Crystal & Space group & Case & Functional & Remark & Result \\
\hline
Cs$_{2}$MgTiO$_{4}$ & Pca2$_{1}$ & - & HSE06 & - & calculated E$_{g}$ (direct) 5.99 eV \\
BiIn$_{2}$SbTe$_{6}$ & Cm & +6.75% shear strain between [100] and [010] & r²SCAN+D3(BJ) & - & min. optical phonon freq. at Γ (imag. as negative) 30.99 cm-1 \\
Ta$_{2}$CS$_{2}$ & P6$_{3}$mc & - & HSE06 & - & calculated energy band gap 0.0 eV \\
NiRuCuGe & F-43m & - & r²SCAN & - & calculated energy band gap 0.0 eV \\
La$_{2}$Pt$_{4}$Sn$_{3}$Sb & P$\bar{4}$m2 & - & r²SCAN & - & orbital-resolved DOS at E$_{F}$ for Sb 5p (eV⁻¹ per Sb atom) 0.23 \\
RbTlSiSeS2 & C2/m & - & r²SCAN+rVV10 & - & E$_{hull}$ 2 meV atom⁻¹; atomization energy per atom 3.78 eV atom⁻¹; mass density 4.44 g/cm^3; formation energy per atom including spin-orbit coupling -0.946 eV atom⁻¹ \\
ZrNb$_{5}$C$_{5}$ & C2/m & - & r²SCAN & - & V$_{zz}$(Zr) 1.34 ×10²¹ V/m²; asymmetry parameter of the electric field gradient at Zr 0.29; absolute value of the nuclear quadrupole coupling constant of zirconium 5.70 MHz; max. NQR freq. (Zr) 1.68 MHz \\
Na$_{3}$HgF$_{6}$ & R3 & - & vdW-DF-cx & the magnetic order is undecided & magnetization M 0.1 Bohr magnetons per atom \\